Compound  Symmetry  System  Functional  Remark  Result  expt.
CsZn2HP2O8  Cmce  -  r²SCAN  -  computed VBM–CBM gap 4.71 eV  -
Sn3Ge2  C2  -  r²SCAN  -  calculated density 5.55 g/cm³; energy relative to competing phases 49 meV atom⁻¹; atomization energy per atom 3.46 eV atom⁻¹; density of states at the Fermi level 0.01 per eV per atom  -
PdCuAl2  Fm-3m  -  GGA-PBEsol  -  λ_e-ph 0.342; electronic mean free path at T = 300 K 16.13 nm  -
Ba4SbI2Cl3  Cm  -  r²SCAN  doubtful: differences from other cells or methods may come from unequal k-meshes, smearings or other settings  mean electronic dielectric constant ε_∞ 3.727  -
PbTiO3  C2/c  Ni on Ti's site, site 4e at 0 0.7 0.25  r2SCAN with HSE06 band edges  further charges may be stable  PL FWHM (300 K, electron capture, initial charge -1) 0.66 eV  -
Al3YC3  P63/mmc  -  r²SCAN  -  average volume per atom 12.5 A^3/atom  -
Ir5Ta  C2/m  -  r²SCAN  -  average volume per atom 14.7 A^3/atom  -
Zn11PdLa  C2/m  -  r²SCAN  -  La 5d PDOS at E_F (states/eV/La atom) 0.98; La 4f PDOS at E_F (states/eV/La atom) 0.084; Pd 4d PDOS at E_F (states/eV/Pd atom) 0.23; Zn 3d PDOS at E_F (states/eV/Zn atom) 0.008  -
C15 YRh2 (110) on top of cubic CdTe (110)  -  -  r2SCAN+rVV10 with HSE06 band edges  this method failed a lab check: a barrier's change between two metals on one substrate  n-type Schottky barrier 0.27 eV; p-type Schottky barrier 1.02 eV  -
Pd4Mg2La3  C2/m  -  r²SCAN  -  Mg–Pd nearest-neighbor distance 2.68 Å; La–Pd nearest-neighbor distance 2.93 Å  -
Cs2CuScBr6  Fm-3m  -  r2SCAN+rVV10  -  E_hull 32 meV atom⁻¹; atomization energy per atom 3.58 eV atom⁻¹; calculated density 4.70 g/cm³  -
2D heterostructure Ca(OH)2/ZrS2  -  -  r2SCAN+rVV10  -  binding energy between the layers 12.4 meV Å⁻²; vertical distance between the layers 2.26 Å; dipole-induced potential step at the interface -0.293 eV  -
GaZn2RbSe3S  C2/c  As-on-Se substitution (As(Se))  the study of a defect (r2SCAN, against HSE06's band edges, with one trapped carrier's self-interaction removed)  -  defect formation energy E_f (E_F at midgap, most favorable chemical potentials) 1.05 eV; peak position of the acceptor luminescence band 1.00 eV  -
ordered InP0.8Sb0.2  I-4m2  -3% biaxial strain in (001), no Poisson relaxation  HSE12  -  computed minimum direct band gap 1.213 eV  -
Zr2ScYN4  Imma  -  r²SCAN  -  average QTAIM charge of Y 1.83 e; average QTAIM charge of Sc 1.78 e; average QTAIM charge of Zr 2.10 e; average QTAIM charge of N -1.95 e  -
ordered Cd0.75Zn0.25Te  I-42m  -  r2SCAN+SOC  -  relaxation-time-normalized electrical conductivity of the undoped crystal parallel to the a axis at 600 K 9.8e-05 ×10¹⁸ per Ω m s; relaxation-time-normalized electrical conductivity of the undoped crystal parallel to the a axis at 900 K 0.0058 ×10¹⁸ per Ω m s; σ_cc/τ at zero doping and T = 600 K 9.7e-05 ×10¹⁸ per Ω m s; σ_cc/τ at zero doping and T = 900 K 0.0057 ×10¹⁸ per Ω m s  -
AuScS2  P3m1  -  PET-MAD-S 1.6 (machine-learned potential)  -  enthalpy of formation -1.28 eV atom⁻¹  -
Rh2O3(II)-type Fe2O3(100) surface  -  top layer O, then Fe  r2SCAN+U  -  computed surface band gap 1.86 eV  -
non-crystalline tantalum niobium oxide (Ta0.9Nb0.1O2.5)  -  -  r2SCAN with HSE06's shift  a learned potential made the glass  computed Tauc bandgap E_g 4.513 eV; index of refraction at 633 nm 2.101  -
beta-Ga2O3(20-1) surface  -  top layer half a layer of Ga, then 2 O, from the bulk band edges  HSE  -  surface EA 4.29 eV  Ga2O3 (C2/m): surface electron affinity 4 eV (approximate)
RbSr4B3O9  Ama2  holes  HSE06+SOC  The holes are so heavy that they may hop rather than move in bands, which the calculation assumes  thermoelectric power (TEP) at 900 K with doping of 1e+18 per cubic centimetre 773 μV K⁻¹; thermoelectric power (TEP) at 900 K with doping of 1e+19 per cubic centimetre 574 μV K⁻¹; thermoelectric power (TEP) at 900 K with doping of 1e+20 per cubic centimetre 375 μV K⁻¹; thermoelectric power (TEP) at 900 K with doping of 1e+21 per cubic centimetre 172 μV K⁻¹  -
SnZn4Au5  P4/mmm  -  r²SCAN  -  worst-axis ρ_0λ 13.0 ×10⁻¹⁶ Ω m²  -
ZnGdFrSe3  Cmcm  -  r2SCAN+rVV10  -  net magnetic moment μ 0.00 μB per atom  -
Al14V  P42/mnm  -  r²SCAN  -  calculated density 2.99 g/cm³  -